DFT results

compound & symmetry & system & method & median free path (heat carriers) [nm] & median speed (heat carriers) [km/s] & median lifetime (heat carriers) [ps] \\
\hline
CsErZnSe3 & Cmcm & at 300 K & r2SCAN+rVV10 & 16 & 1.5 & 11 \\
CaMg2Sb2 & #164 & calculated at 600 K & r2SCAN+rVV10 & 23 & 2.3 & 9.1 \\
F6PdSn & #163 & calculated at 300 K & r2SCAN meta-GGA & 22 & 2.0 & 11 \\
AlCr4CuTe8 & #216 & calculated at 300 K & r2SCAN+rVV10 & 140 & 2.0 & 55 \\
cobalt(II) orthovanadate (Co3V2O8) & #36 & calculated at 300 K & r2SCAN+U & 50 & 3.4 & 14 \\
SrCa2Bi2 & P-3m1 & at 300 K & r2SCAN+rVV10 & 46 & 1.7 & 26 \\
CuO3Y & #57 & calculated at 300 K & r2SCAN meta-GGA & 56 & 3.4 & 14 \\
Mg2N4WZn & #121 & calculated at 600 K & r2SCAN meta-GGA & 76 & 3.4 & 21 \\